First-principles data

crystal  space group  case  functional  (+1/0) level relative to the valence band maximum [eV]  (+1/0) level's depth below the conduction band minimum [eV]
Cu2CdGeTe2Se2  #5  Sb_Ge  r2SCAN+rVV10 with HSE06 band edges  0.50  0.28